crystal	symmetry	functional	result
CoGa3Ti2	P4/mmm	PET-OMat-S (machine-learned potential)	volume of the conventional unit cell 87.36 Å³; number of atoms in the cell 6
MgSiZn	P-62m	WC	unit cell volume (9 atoms) 149.8 Å³
C10H10Br6IN2P	C2/m	LDA	cell volume 849.5 Å³; number of atoms in the cell 60
O8SiSnW2	Imm2	GGA-PBEsol	unit cell volume 255.4 Å³; number of formula units Z 2; volume per atom 10.64 Å³
C49 titanium disilicide	-	GGA-PBEsol	unit cell volume 167.1 Å³; number of formula units Z 4; volume per atom 13.92 Å³
ordered Mg0.5Zn1.5Pt	P6/mmm	mBEEF	unit-cell volume 94.65 Å³; number of atoms in the cell 6
Ag4AuCu7Sn4	P-43m	r²SCAN	unit cell volume 258.1 Å³; number of atoms in the cell 16
Bi2O32Sn23Sr7	P1	r²SCAN	unit cell volume 1205 Å³; number of atoms in the cell 64
Ag2Au2BaSe8Sn2Sr	P2	HSE	cell volume V 464.1 Å³; number of formula units Z 1
zircon-type erbium vanadate	-	r2SCAN+D3	unit-cell volume 308.4 Å³; number of formula units Z 4
NiSi2Ti	Cmcm	HSE	volume of the unit cell 214.2 Å³; number of atoms in the cell 16
La2MoO6	I-42m	PET-OMAD-S (machine-learned potential)	volume of the conventional unit cell 303.3 Å³; number of formula units Z 2
Mg2N3Sb	Imm2	r²SCAN	unit-cell volume (12 atoms) 162.1 Å³; volume per atom 13.51 Å³
AgK3Mo3O12W	R-3m	r²SCAN	unit cell volume (hexagonal axes) 719.4 Å³; number of atoms in the cell 60
Al2As3K3	P21/m	r2SCAN+rVV10	unit cell volume 435.2 Å³; number of formula units Z 2; volume per atom 27.20 Å³
BaNiO3-type barium titanium selenide	-	r²SCAN	unit cell volume 263.1 Å³; number of formula units Z 2; volume per atom 26.31 Å³